Calculated properties

Within optB86b-vdW, ZrSb$_{2}$H (space group R3m) is found to have a formation energy of -0.4 eV/atom.

the palladium telluride Pd$_{6}$Te (space group R$\bar{3}$m) was studied in DFT (r2SCAN), where its formation energy equals -0.1 eV/atom.

Within DFT (r2SCAN), the cesium palladium iridium telluride Cs$_{2}$Pd$_{3}$Ir$_{6}$Te$_{12}$ (space group P$\bar{3}$1m) is found to have a formation energy of -0.4 eV/atom.

the manganese zinc gallium nitride Mn$_{6}$ZnGaN$_{2}$ (space group Fm$\bar{3}$m) was studied in DFT (r2SCAN), where its formation energy equals -0.4 eV/atom.

the strontium thallium gallium phosphide Sr$_{2}$TlGa$_{3}$P$_{4}$ (space group Cm) was studied in DFT (r2SCAN), where its formation energy equals -0.7 eV/atom.

double perovskite Cs$_{2}$BiCuCl$_{6}$ (space group Fm$\bar{3}$m) was studied in HSEsol, where its formation energy equals -1.5 eV/atom.

Within DFT (r2SCAN), Ni$_{10}$Co$_{7}$Fe$_{6}$Si$_{7}$O$_{40}$ (space group Cm) is found to have a formation energy of -1.8 eV/atom.

the cesium rubidium tungsten sulfide CsRb$_{3}$W$_{2}$S$_{8}$ (space group P$\bar{3}$m1) was studied in r²SCAN+rVV10, where its formation energy equals -1.1 eV/atom.

Within DFT (r2SCAN), intermetallic Y$_{4}$Cu$_{2}$AuZn (space group R$\bar{3}$m) is found to have a formation energy of -0.4 eV/atom.

Within DFT (r2SCAN), the sodium silver bismuth sulfide Na$_{2}$AgBiS$_{4}$ (space group I$\bar{4}$) is found to have a formation energy of -0.5 eV/atom.

PtInGa4 (space group P21/m) was studied in DFT (r2SCAN), where its formation energy equals -0.2 eV/atom.

intermetallic Sc$_{13}$Ga$_{2}$ (space group P$\bar{1}$) was studied in DFT (r2SCAN), where its formation energy equals -0.1 eV/atom.

Within DFT (r2SCAN), intermetallic Ca$_{2}$Cu$_{4}$In$_{3}$ (space group Cmce) is found to have a formation energy of -0.2 eV/atom.

TiMoCN (space group P-3m1) was studied in r²SCAN-L, where its formation energy equals -0.8 eV/atom.

Within SG4, intermetallic PdPt$_{3}$Au$_{2}$Zn$_{2}$ (space group I4mm) (remark: doubtful: it includes the strain energy of another functional's geometry) is found to have a formation energy of -0.3 eV/atom.

Within DFT (r2SCAN), intermetallic Fe$_{4}$Co$_{3}$ (space group R$\bar{3}$m) is found to have a formation energy of -0.1 eV/atom.

the nickel zirconium fluoride NiZrF$_{6}$ (space group R$\bar{3}$) was studied in DFT (PBEsol), where its formation energy equals -2.9 eV/atom.

Sc2Ga2Al5 (space group P4/mmm) was studied in DFT (r2SCAN), where its formation energy equals -0.4 eV/atom.

rhombohedral AgCa2N (space group R3m) was studied in DFT (r2SCAN), where its formation energy equals -0.7 eV/atom.

Within r²SCAN+rVV10, the francium lithium actinium chloride Fr$_{2}$LiAcCl$_{6}$ (space group Fm$\bar{3}$m) is found to have a formation energy of -2.5 eV/atom.

the magnesium mercury lead phosphide MgHgPb$_{2}$P$_{4}$ (space group I$\bar{4}$) was studied in MS-PBEl, where its formation energy equals 0.0 eV/atom.

BaFeF4 (space group Cmc21) was studied in r²SCAN+D3, where its formation energy equals -3.3 eV/atom.

Within r²SCAN+rVV10, ordered ScAl$_{0.5}$Ga$_{0.5}$ (space group P4/mmm) (remark: doubtful: it includes the strain energy of another functional's geometry) is found to have a formation energy of -0.6 eV/atom.

Within hybrid DFT (HSE06), intermetallic ZrIr$_{2}$Ga (space group P4/mmm) is found to have a formation energy of -0.9 eV/atom.

the copper beryllium gallium telluride CuBe$_{2}$GaTe$_{4}$ (space group I$\bar{4}$2m) was studied in r²SCAN+rVV10, where its formation energy equals -0.4 eV/atom.

the francium iridium oxide Fr$_{3}$Ir$_{2}$O$_{6}$ (space group R$\bar{3}$) was studied in DFT (r2SCAN), where its formation energy equals -1.2 eV/atom.

Within DFT-LDA, the strontium yttrium silver selenide SrYAgSe$_{3}$ (space group Cmcm) is found to have a formation energy of -1.6 eV/atom.

K$_{7}$O$_{2}$I$_{2}$Br (space group I4/mmm) was studied in r²SCAN+rVV10, where its formation energy equals -1.5 eV/atom.

C$_{14}$H$_{15}$BrO$_{4}$S (space group P$\bar{1}$) was studied in r²SCAN+rVV10, where its formation energy equals -0.2 eV/atom.

Within DFT (r2SCAN), the lanthanum magnesium iridium germanide La$_{2}$MgIr$_{4}$Ge$_{3}$ (space group P$\bar{4}$m2) is found to have a formation energy of -0.8 eV/atom.

the thallium iron titanium oxide Tl$_{2}$FeTiO$_{6}$ (space group R3) was studied in r²SCAN+U, where its formation energy equals -1.7 eV/atom.

Ni$_{3}$VSeS$_{3}$ (space group R3m) was studied in DFT (r2SCAN), where its formation energy equals -0.7 eV/atom.